Compound & Space group & Theory & Remark & Result \\
\hline
Zr$_2$AgAuHg$_4$ & Amm2 & MACE-MPA-0 (machine-learned potential) & doubtful: it relaxed to a cell whose proportions differ from the given one's by over 8% & unit cell volume (Z = 2) 334.5 Å³ \\
ScMnP & P$\bar{6}$2m & r²SCAN & - & unit cell volume 138.2 Å³; number of formula units Z 3; volume per atom 15.36 Å³ \\
Cu$_3$InTiSe$_4$ & P$\bar{4}$3m & HSE & - & unit cell volume 223.9 Å³; number of atoms in the cell 9 \\
AgInBr$_2$I$_2$ & P1 & MS0 & - & unit cell volume (Z = 1) 244.1 Å³ \\
nickel molybdate (NiMoO$_4$) & Cmcm & PET-OMat-S (machine-learned potential) & - & unit cell volume (Z = 4) 317.3 Å³; volume per atom 13.22 Å³ \\
LaAu$_6$Al$_3$ & P1 & r²SCAN & - & unit cell volume (Z = 1) 195.6 Å³ \\
Mo2Co5Ir & Amm2 & SevenNet-l3i5 (machine-learned potential) & - & unit cell volume 196.3 Å³; number of formula units Z 2; volume per atom 12.27 Å³ \\
zirconium nitride (ZrN) & P6$_3$/mmc & WC & - & unit cell volume 47.70 Å³; number of atoms in the cell 4 \\
Cs$_2$TlCaCl$_5$ & P4/mmm & r²SCAN+rVV10 & - & unit cell volume 318.9 Å³; number of atoms in the cell 9 \\
Y$_2$ZnGeO$_6$ & C2/c & r²SCAN & - & unit cell volume 1081 Å³; number of atoms in the cell 80 \\
Nb$_2$AsN & Pc & PET-MAD-S 1.6 (machine-learned potential) & - & unit cell volume 122.7 Å³; number of formula units Z 2; volume per atom 15.34 Å³ \\
Ba$_2$InSbO$_6$ & P4/mmm & PBE+D3(BJ) & - & unit cell volume 150.1 Å³; number of atoms in the cell 10 \\
InAlP$_2$ & P3m1 & GGA-PBEsol & - & unit cell volume 182.6 Å³; number of formula units Z 2 \\
HgGaSeI & P3m1 & PBEsol+D4 & - & unit cell volume (Z = 1) 111.5 Å³ \\
Ba2HgAs2 & Ibam & r²SCAN+rVV10 & - & unit cell volume (20 atoms) 652.8 Å³ \\
Cu2InGaSe4 & I-42m & AM05 & - & unit cell volume 377.2 Å³; number of formula units Z 2; volume per atom 23.58 Å³ \\
Na$_2$CdSnBr$_6$ & R3 & PET-MAD-S 1.6 (machine-learned potential) & - & unit cell volume (hexagonal axes, Z = 3) 923.6 Å³ \\
SrFeSi$_2$O$_6$ & Pbcn & r²SCAN+U & - & unit cell volume 475.2 Å³; number of formula units Z 4; volume per atom 11.88 Å³ \\
BeSnN$_2$ & Pna2$_1$ & r²SCAN & - & unit cell volume (16 atoms) 175.5 Å³; volume per atom 10.97 Å³ \\
Ag$_2$HgSnS$_2$TeSe & P1 & rev-vdW-DF2 & - & unit cell volume 220.4 Å³; number of atoms in the cell 8 \\
BaIn$_2$Te$_4$ & I422 & HSE & - & unit cell volume 537.6 Å³; number of formula units Z 2 \\
Co$_2$NiAl$_4$ & R$\bar{3}$m & r²SCAN & - & unit cell volume (hexagonal axes, Z = 3) 266.8 Å³; volume per atom 12.71 Å³ \\
Ba2EuCu6Al3 & C2/m & r²SCAN & - & unit cell volume (Z = 2) 528.9 Å³; volume per atom 22.04 Å³ \\
Lu$_4$O$_5$S & P2/m & r²SCAN & - & unit cell volume (Z = 2) 295.0 Å³ \\
AgZn$_2$InSe$_4$ & I$\bar{4}$2m & r²SCAN+rVV10 & - & unit cell volume (16 atoms) 397.9 Å³; volume per atom 24.87 Å³ \\
ordered Hf$_{0.5}$Ti$_{0.5}$PtCuIn & I$\bar{4}$ & GGA-PBEsol & - & unit cell volume 533.8 Å³; number of atoms in the cell 32 \\
Ag3Sb2Br9 & P3 & r²SCAN & - & unit cell volume 467.6 Å³; number of atoms in the cell 14 \\
Ga$_2$GeSb$_2$Te$_7$ & P$\bar{3}$m1 & r²SCAN+rVV10 & - & unit cell volume (Z = 1) 351.2 Å³ \\
MgLaNi2Ga2 & P-3m1 & GGA-PBEsol & - & unit cell volume 105.3 Å³; number of atoms in the cell 6 \\
Ti$_2$Nb$_2$VN$_5$ & P3m1 & MS-PBEl & - & unit cell volume (10 atoms) 100.1 Å³ \\
Fr$_2$Na$_3$Br$_5$ & C2/m & GGA-PBEsol & - & unit cell volume 701.7 Å³; number of atoms in the cell 20 \\
ordered BaZnSi$_{0.5}$Sn$_{0.5}$ & P$\bar{6}$m2 & GGA-PBEsol & - & unit cell volume (6 atoms) 169.5 Å³; volume per atom 28.25 Å³ \\